Compound & Space group & Method & Result \\
\hline
Ti4NbN5 & Immm & DFT (PBEsol) & unit cell volume (20 atoms) 191.1 Å³; volume per atom 9.555 Å³ \\
SnSi7 & Amm2 & DFT (r2SCAN) & unit cell volume 347.7 Å³; number of formula units Z 2 \\
orthorhombic Fe3Al2Si4 & Cmcm & r2SCAN+rVV10 & unit cell volume 436.3 Å³; number of atoms in the cell 36; volume per atom 12.12 Å³ \\
hexagonal MnNiP & P-62m & PET-OMat-S (machine-learned potential) & unit cell volume (Z = 3) 101.9 Å³ \\
rhombohedral Ba6Rh2PdAg & R3 & DFT (r2SCAN) & unit cell volume (hexagonal axes) 1184 Å³; number of atoms in the cell 30 \\
LaCuO3 & P21/c & DFT (r2SCAN) & unit cell volume 299.8 Å³; number of formula units Z 4 \\
tetragonal PtS (platinum(II) sulfide) & P42/mmc & PET-OMat-S (machine-learned potential) & unit cell volume (4 atoms) 76.07 Å³ \\
orthorhombic Cr2MnRu & Pmmm & DFT (r2SCAN) & unit cell volume (4 atoms) 53.80 Å³ \\